Calculated properties

## Nb2In7C [R-3m]
PBEsol results
cell volume V (hexagonal axes, Z = 3): 646.2 Å³

## K₂TiF₆ [Fm3̄m]
PBE0 results
cell volume V (36 atoms): 600.5 Å³

## ordered MgTe₀.₂₅S₀.₇₅ [Cm]
PET-OMAD-S (machine-learned potential) results
cell volume V: 398.5 Å³
number of atoms in the cell: 16
volume per atom: 24.91 Å³

## GaAlS₃ [Pnma]
PBEsol results
cell volume V (Z = 4): 411.0 Å³

## ordered Ta₂W₀.₅Mo₀.₅ [P4/mmm]
PET-MAD-S 1.6 (machine-learned potential) results
cell volume V: 103.7 Å³
number of atoms in the cell: 6

## TiNbPt₃Al₃ [Pmm2]
r²SCAN results
cell volume V: 122.8 Å³
number of atoms in the cell: 8

## TiV₂NbO₈ [C2/m]
PBE results
cell volume V (24 atoms): 258.8 Å³

## Ge₅Si₃O₁₆ [C2]
r²SCAN results
cell volume V: 692.6 Å³
number of formula units Z: 2

## Ti₂Se₃ [R3̄c]
PET-OMAD-S (machine-learned potential) results
cell volume V (hexagonal axes, 30 atoms): 591.5 Å³
volume per atom: 19.72 Å³

## NbW2TiC4 [Cmm2]
HSE06 results
cell volume V (16 atoms): 170.2 Å³

## SrMg₂As₂ [P3̄m1]
r2SCAN+D4 results
cell volume V: 123.9 Å³
number of atoms in the cell: 5

## PrGaSe2 [Pm]
r²SCAN results
cell volume V (4 atoms): 96.19 Å³
volume per atom: 24.05 Å³

## In₂(BF₄)F [Cm]
r2SCAN+rVV10 results
cell volume V: 259.7 Å³
number of formula units Z: 2

## ZrTiO4 [Cmmm]
CHGNet 0.3.0 (machine-learned potential) results
cell volume V (12 atoms): 143.6 Å³
volume per atom: 11.97 Å³

## Zn5S3Se2 [R3m]
r2SCAN+D3(BJ)-ATM results
cell volume V (hexagonal axes): 617.4 Å³
number of formula units Z: 3

## SnBi₆Sb₂Se [C2]
r2SCAN+rVV10 results
cell volume V (20 atoms): 651.2 Å³

## K₂NiP₂ [Cmcm]
r2SCAN+rVV10 results
cell volume V (Z = 4): 447.4 Å³
volume per atom: 22.37 Å³

## YZnSi [P6̄m2]
r²SCAN results
cell volume V: 58.77 Å³
number of formula units Z: 1
volume per atom: 19.59 Å³

## ferroelectric NaNO₂
rev-vdW-DF2 results
cell volume V: 106.2 Å³
number of formula units Z: 2

## MoTcF₆ [P4/mmm]
r2SCAN+U results
cell volume V: 134.8 Å³
number of atoms in the cell: 8

## α-PbTeO₃
r²SCAN results
cell volume V (120 atoms): 2183 Å³

## BiSbS₂O₆F₂ [Pm]
PBEsol results
cell volume V: 206.5 Å³
number of atoms in the cell: 12

## MoRe3O8 [P1]
r²SCAN results
cell volume V: 130.1 Å³
number of atoms in the cell: 12

## fcc Ag
r²SCAN results
cell volume V: 69.17 Å³
number of atoms in the cell: 4
volume per atom: 17.29 Å³

## PbSrTi2O6 [Fm-3m]
LDA results
cell volume V: 465.9 Å³
number of formula units Z: 4

## ordered Sn₀.₇₅Ge₀.₂₅O₂ [P2₁/c]
r²SCAN results
cell volume V (24 atoms): 272.4 Å³
volume per atom: 11.35 Å³

## CuScPCl [R3m]
PBE+D3(BJ) results
cell volume V (hexagonal axes, Z = 3): 253.0 Å³

## BaO [F4̄3m]
r2SCAN-L results
cell volume V (Z = 4): 206.9 Å³
volume per atom: 25.86 Å³

## Co₃Mn₂O₈ [Imm2]
r2SCAN+U results
cell volume V: 264.2 Å³
number of formula units Z: 2
volume per atom: 10.16 Å³

## RuCoNiAl₃ [P4mm]
HSE06 results
cell volume V (6 atoms): 72.58 Å³

## Li₂CaNpBr₈ [P1̄]
r2SCAN+U results
cell volume V: 388.2 Å³
number of formula units Z: 1

## Al [Pm-3n]
PBEsol results
cell volume V (8 atoms): 132.9 Å³